Crystal  Symmetry  Method  Result
Nb2Ru3Ge2  R3m  HSE06 + spin-orbit coupling  intrinsic carrier concentration at 600 K 8.9e+16 per cm³; intrinsic carrier concentration at 900 K 1.7e+18 per cm³
Al2Cu2Te3S  No. 5  r2SCAN + spin-orbit coupling  intrinsic carrier concentration at 900 K 7.1e+15 per cm³
DyTlTe2  No. 166  HSE06 hybrid DFT  intrinsic carrier concentration at 600 K 4.5e+15 per cm³; intrinsic carrier concentration at 900 K 1.8e+17 per cm³
ZnCdGe2As4  No. 82  HSE06 + spin-orbit coupling  intrinsic carrier concentration at 600 K 6.8e+15 per cm³; intrinsic carrier concentration at 900 K 1.5e+17 per cm³
CZTS (Cu2ZnSnS4)  No. 82  HSE06 + spin-orbit coupling  intrinsic carrier concentration at 900 K 1.4e+16 per cm³
InAuSe2  No. 121  r2SCAN + spin-orbit coupling  intrinsic carrier concentration at 900 K 2.9e+15 per cm³
InSe  I4/mmm  HSE06 + spin-orbit coupling  intrinsic carrier concentration at 300 K 1e+18 per cm³; intrinsic carrier concentration at 600 K 1e+19 per cm³; intrinsic carrier concentration at 900 K 3.2e+19 per cm³
Cu2CdSnSe2S2  Fmm2  HSE06 + spin-orbit coupling  intrinsic carrier concentration at 600 K 5.8e+15 per cm³; intrinsic carrier concentration at 900 K 1.8e+17 per cm³